{"compound": "BiPbAsI₂", "space_group": "P6̄m2", "method": "optB88-vdW", "unit cell volume [Å³]": 232.5, "number of formula units Z": 1}